Simulation summary

## Zn0.375Mg0.625Se (P63mc), random alloy
r²SCAN+rVV10 results
mixing energy: 13.0 meV/atom
interaction parameter: 0.111 eV per shared site
density: 3.99 g/cm³
volume above Vegard's law: 0.0 %

## In0.367Ga0.633N (P63mc), random alloy
r²SCAN results
mixing energy: 44.8 meV/atom
interaction parameter: 0.386 eV per shared site
density: 6.50 g/cm³
volume above Vegard's law: -0.1 %

## Ge0.625Pb0.375Se (Pnma), random alloy
r²SCAN+rVV10 results
mixing energy: 24.9 meV/atom
interaction parameter: 0.213 eV per shared site
density: 6.51 g/cm³
volume above Vegard's law: 0.6 %

## ZrGeSi (Cmcm), random alloy
r²SCAN results
mixing energy: 10.5 meV/atom
interaction parameter: 0.063 eV per shared site
density: 6.07 g/cm³
volume above Vegard's law: 0.1 %

## Sc0.5Ta0.5B2 (P6/mmm), random alloy
r²SCAN results
mixing energy: -148.9 meV/atom
interaction parameter: -1.787 eV per shared site
density: 7.94 g/cm³
volume above Vegard's law: -2.1 %

## Fe0.467Co0.533Ti2S4 (C2/m), random alloy
r²SCAN results
remark: One of its two starts of the spins gave no result, and may have been far lower, so its energies are only upper limits
mixing energy: 1.8 meV/atom
interaction parameter: 0.051 eV per shared site
net spin moment: 0.24 μB/atom
density: 4.01 g/cm³
volume above Vegard's law: 0.3 %

## ZnSnP0.75Sb1.25 (I-42d), random alloy
r²SCAN+rVV10 results
mixing energy: 41.1 meV/atom
interaction parameter: 0.350 eV per shared site
density: 5.42 g/cm³
volume above Vegard's law: -0.1 %

## Hf2Si0.75Ga0.25 (I4/mcm), random alloy
r²SCAN results
mixing energy: -1.8 meV/atom
interaction parameter: -0.028 eV per shared site
density: 11.65 g/cm³
volume above Vegard's law: 0.0 %

## Ce0.125Zr0.875O2 (P21/c), random alloy
r²SCAN results
mixing energy: 29.9 meV/atom
interaction parameter: 0.819 eV per shared site
density: 5.89 g/cm³
volume above Vegard's law: 1.3 %

## Rh0.083Ga1.917Se3 (Cc), random alloy
r²SCAN results
mixing energy: 19.8 meV/atom
interaction parameter: 1.239 eV per shared site
net spin moment: 0.03 μB/atom
density: 5.01 g/cm³
volume above Vegard's law: 0.4 %

## Sr1.125Ca1.875SiO (Pnma), random alloy
r²SCAN+rVV10 results
remark: The cell didn't keep the structure that is given, since the atoms of one kind of site moved 0.30 Å together, so its values are those of a distorted form
mixing energy: 20.9 meV/atom
interaction parameter: 0.149 eV per shared site
density: 3.24 g/cm³
volume above Vegard's law: 0.3 %

## Bi0.75Sc0.25FeO3 (R3c), random alloy
r²SCAN+U results
mixing energy: 32.0 meV/atom
interaction parameter: 0.853 eV per shared site
net spin moment: 0.00 μB/atom
density: 7.49 g/cm³
volume above Vegard's law: -0.5 %

## W0.057Mo0.943Se2 (R3m), random alloy
r²SCAN+rVV10 results
mixing energy: -0.3 meV/atom
interaction parameter: -0.017 eV per shared site
density: 6.93 g/cm³
volume above Vegard's law: 0.1 %

## Cu2ZnGe0.375Sn0.625S4 (I-42m), random alloy
r²SCAN results
mixing energy: 2.8 meV/atom
interaction parameter: 0.095 eV per shared site
density: 4.53 g/cm³
volume above Vegard's law: 0.0 %

## ZnSnAs0.208Sb1.792 (I-42d), random alloy
r²SCAN+rVV10 results
mixing energy: 6.3 meV/atom
interaction parameter: 0.134 eV per shared site
density: 5.71 g/cm³
volume above Vegard's law: 0.0 %

## Cu2Ge0.733Sn0.267Te3 (Imm2), random alloy
r²SCAN+rVV10 results
mixing energy: 1.7 meV/atom
interaction parameter: 0.052 eV per shared site
density: 6.13 g/cm³
volume above Vegard's law: 0.0 %

## GdTi0.875Ga0.125O3 (Pnma), random alloy
r²SCAN+U results
mixing energy: 1.9 meV/atom
interaction parameter: 0.085 eV per shared site
net spin moment: 1.23 μB/atom
density: 7.21 g/cm³
volume above Vegard's law: 0.1 %

## Fe0.75Ru0.25Al6 (Cmcm), random alloy
r²SCAN results
mixing energy: 1.4 meV/atom
interaction parameter: 0.051 eV per shared site
density: 3.65 g/cm³
volume above Vegard's law: 0.1 %

## Cu2Zn0.25Fe0.75GeSe4 (I-42m), random alloy
r²SCAN results
mixing energy: -0.3 meV/atom
interaction parameter: -0.011 eV per shared site
density: 5.50 g/cm³
volume above Vegard's law: -0.1 %

## BiAl0.25Fe0.75O3 (R3c), random alloy
r²SCAN+U results
mixing energy: 9.6 meV/atom
interaction parameter: 0.256 eV per shared site
net spin moment: 0.00 μB/atom
density: 8.31 g/cm³
volume above Vegard's law: 0.4 %

## Mn0.75Ni0.25MoO4 (P2/c), random alloy
r²SCAN+U results
mixing energy: 2.9 meV/atom
interaction parameter: 0.093 eV per shared site
net spin moment: 0.00 μB/atom
density: 5.33 g/cm³
volume above Vegard's law: -0.2 %

## Bi2Te2Se0.867S0.133 (R-3m), random alloy
r²SCAN+rVV10 results
mixing energy: 0.8 meV/atom
interaction parameter: 0.036 eV per shared site
density: 7.54 g/cm³
volume above Vegard's law: -0.2 %